First-principles data

We ran r²SCAN+U on CuMoO4 (P2/c) and found that its calculated VBM–CBM gap is 1.5 eV.
When Nb0.8Zr0.2O2.4 in contact with 1L-WSe2 is calculated with dielectric-dependent PBE0 (remark: a learned potential made the glass; this method failed its lab check), the calculated Eg,ins is 5.119 eV.
We ran DFT (r2SCAN) on wurtzite BeS (P63mc) (temperature: 300, grain: 1000) and found that its c-axis lattice thermal conductivity at 300 K from the Boltzmann transport equation with r2SCAN is 115.93 W m-1 K-1.
We ran DFT (PBEsol) on W2Mo4RuRh (No. 47) and found that its softest optical mode frequency at q = 0 (negative if unstable) is 81.62 1/cm.
We ran r²SCAN+rVV10 on LiPbLaSe3 (No. 11) and found that its hole effective mass at 7 degrees from the direction perpendicular to the ab plane is 2.1 m_0 and its effective mass of holes in the plane normal to that direction is 0.42 m_0.
We ran r²SCAN+rVV10 shifted to the HSE06 gap on Rb2GeOSe2 (No. 2) and found that its refractive index n at 34° from [100] (λ = 589 nm) is 1.83, its n (λ = 589 nm, E at 43° to c) is 1.91 and its 589 nm refractive index along an indicatrix axis inclined at 35° to b is 2.18.
We ran DFT (r2SCAN) on CuInCr4Se8 (No. 216) (temperature: 600 K) and found that its κL is 3.4 W m-1 K-1, its isotopically pure lattice thermal conductivity is 3.5 W m-1 K-1, its polycrystalline lattice thermal conductivity (100 nm grain size) is 2.3 W m-1 K-1, its phononic thermal diffusivity is 1.8 mm²/s, its volumetric specific heat at constant volume is 1.90 MJ/(m³ K) and its heat-capacity-weighted relative anharmonic linewidth (% of phonon frequency) is 2.3.
When BaPr2Ti3O10 (No. 63) is calculated with r²SCAN shifted to the HSE06 gap, the RI at 589 nm (along a) is 2.20, the refractive index n along [010] at λ = 589 nm is 2.23 and the index of refraction along c at a wavelength of 589 nm is 2.22.
When the (021) surface of PtGeSe (Pca21) (ending in Se over Pt, Se, half a plane of Ge, Pt and Se) is calculated with DFT (r2SCAN), the workfunction is 4.8 eV.
When SnP2Se6 (No. 146) is calculated with r²SCAN+rVV10, the distance to the convex hull is 0.0 meV/atom, the atomisation energy per atom is 3.21 eV/atom, the mass per unit volume is 4.64 g/cm3 and the energy of formation including the spin-orbit interaction is -0.233 eV/atom.
We ran r²SCAN with HSE06 band edges on a Ti monovacancy in TiSn3O8 (No. 71) (remark: further charges may be stable) and found that its unpaired-electron count n_unp at a net charge of +2 is 0.00, its unpaired-electron count n_unp at a net charge of +1 is 1, its unpaired-electron count n_unp at a net charge of 0 is 0.00, its unpaired-electron count n_unp at a net charge of -3 is 1 and its unpaired-electron count n_unp at a net charge of -4 is 0.00.
We ran r²SCAN+rVV10 on HfVTe4 (No. 10) and found that its magnetization is 0.10 T and its P(EF) is 43 %.
We ran DFT (r2SCAN) on CaSn(PO4)2 (No. 147) and found that its occupation n_2p per O atom is 5.1 and its centre of gravity of the occupied O 2p states with respect to the top of the valence band is -2.78 eV.
When AlS (P63/mmc) is calculated with optPBE-vdW, the mean atomic volume is 23 Å3/atom.
When B on the Si site in BeAl2SiN4 (No. 121) (in the growth regime where the defect forms most readily) is calculated with r²SCAN with HSE06 band edges (remark: further charges may be stable), the formation energy E_f of the defect with charge +2 for a Fermi level at the top of the valence band is 1.45 eV, the formation energy E_f of the defect with charge +1 for a Fermi level at the top of the valence band is 2.63 eV, the formation energy E_f of the defect with charge 0 for a Fermi level at the top of the valence band is 3.20 eV and the formation energy E_f of the defect with charge -1 for a Fermi level at the top of the valence band is 4.97 eV.
We ran r²SCAN+rVV10 shifted to the HSE06 gap on thallium(I) sulfide (No. 157) and found that its calculated offset of the absorption onset above the band gap is 0.25 eV, its absorption threshold for vertical transitions at α = 10 μm⁻¹ is 1.69 eV, its direct absorption coefficient at 589 nm is 22 per μm and its ideal solar cell efficiency for a 0.5 μm thick absorber with direct absorption only is 24.4 %.